DFT results

We ran r2SCAN+rVV10 on CsCuIBr6 (P1, #1) and found that its E_form is -0.6 eV/atom.
When NH4Sc(NH3)F4 (C2) is calculated with r2SCAN+rVV10, the E_form is -1.8 eV/atom.